When Fe3Co2 (Fmmm) is calculated with MACE-MPA-0 (machine-learned potential), the unit-cell volume (20 atoms) is 233.0 Å³.
We ran r2SCAN+rVV10 on NaCuO2 (C2/m) and found that its cell volume (Z = 2) is 88.96 Å³ and its volume per atom is 11.12 Å³.
When ErScCuZn (P4/nmm) is calculated with DFT-r2SCAN, the cell volume is 153.3 Å³, the number of atoms in the cell is 8 and the volume per atom is 19.16 Å³.
When BeAg2Br4 (I-42m) is calculated with DFT-r2SCAN, the unit cell volume (Z = 2) is 413.1 Å³.
We ran DFT-PBEsol on C54-TiSi2 and found that its cell volume is 330.9 Å³ and its number of formula units Z is 8.
When Ga4P3SCl (Pca21) is calculated with r2SCAN+D4, the unit cell volume (36 atoms) is 779.4 Å³ and the volume per atom is 21.65 Å³.
We ran r2SCAN+rVV10 on BaCa2P2 (P-3m1) and found that its unit cell volume (5 atoms) is 152.7 Å³ and its volume per atom is 30.54 Å³.
When GaIn3N3As (P3m1) is calculated with SevenNet-l3i5 (machine-learned potential), the unit-cell volume (Z = 1) is 139.3 Å³ and the volume per atom is 17.42 Å³.
When WMoS6 (P4/mmm) is calculated with PET-OMAD-S (machine-learned potential), the unit cell volume is 199.4 Å³ and the number of formula units Z is 1.
We ran SevenNet-l3i5 (machine-learned potential) on Hf3N (P6322) and found that its unit cell volume (Z = 2) is 139.1 Å³.
When Ba4GeBr10 (I4/m) is calculated with AM05, the cell volume is 1044 Å³, the number of atoms in the cell is 30 and the volume per atom is 34.79 Å³.
We ran DFT-PBEsol on Pb5S3SeTe (R3m) and found that its unit cell volume (hexagonal axes, 30 atoms) is 829.6 Å³.
When Ra2P (I-42d) is calculated with r2SCAN+D4, the volume of the conventional unit cell is 1046 Å³, the number of formula units Z is 8 and the volume per atom is 43.58 Å³.
When BaSr3Cu4Sb4 (C2/m) is calculated with DFT-PBEsol, the volume of the conventional unit cell (24 atoms) is 621.6 Å³ and the volume per atom is 25.90 Å³.
We ran MS2 on t-HfO2 and found that its volume of the conventional unit cell is 65.68 Å³ and its number of atoms in the cell is 6.
When CoO (Fm-3m) is calculated with r2SCAN+U, the unit cell volume (Z = 8) is 154.9 Å³.
We ran DFT-r2SCAN on Ta3C2As (P63/mmc) and found that its conventional cell volume (12 atoms) is 156.4 Å³.
When Co4PdPt3 (I4/mmm) is calculated with EAM (force field), the unit-cell volume (Z = 2) is 206.5 Å³.
We ran DFT-PBEsol on ScTe (P-6m2) and found that its unit cell volume (Z = 1) is 48.78 Å³.
When Sn3SSe5 (P31m) is calculated with vdW-DF3-opt1, the volume of the conventional unit cell is 226.4 Å³, the number of atoms in the cell is 9 and the volume per atom is 25.15 Å³.
When Cs2Zn3N2O (P6/mmm) is calculated with DFT-PBE, the unit cell volume is 244.3 Å³ and the number of formula units Z is 1.
When Si2Te3 (P6122) is calculated with DFT-HSE06, the unit cell volume (30 atoms) is 1151 Å³.
We ran DFT-PBEsol on Ba2CuAuAs2 (C2/m) and found that its unit cell volume is 615.9 Å³ and its number of atoms in the cell is 24.
When Hf4In3C2 (P63/mmc) is calculated with DFT-r2SCAN, the unit-cell volume (18 atoms) is 334.6 Å³ and the volume per atom is 18.59 Å³.
We ran DFT-PBEsol on U3O8 (P-31m) and found that its unit cell volume (Z = 1) is 146.6 Å³.
We ran DFT-r2SCAN on InB2Sb3 (P3m1) and found that its cell volume (Z = 2) is 284.0 Å³.
When CoAg2Cu (P4/mmm) is calculated with BEEF-vdW, the unit cell volume is 60.94 Å³ and the number of formula units Z is 1.
When Mn2C (P63/mmc) is calculated with DFT-PBEsol, the volume of the unit cell is 51.46 Å³ and the number of atoms in the cell is 6.
When LaIrCu (Imma) is calculated with DFT-r2SCAN, the unit cell volume (12 atoms) is 220.1 Å³.
We ran r2SCAN+rVV10 on NiSeS (I4/m) and found that its cell volume V (Z = 8) is 454.1 Å³.
We ran r2SCAN+rVV10 on TlInP2 (P-421m) and found that its volume of the conventional unit cell is 212.1 Å³ and its number of atoms in the cell is 8.
We ran DFT-r2SCAN on CuHgAuSiS4 (I-4) and found that its cell volume is 328.0 Å³ and its number of formula units Z is 2.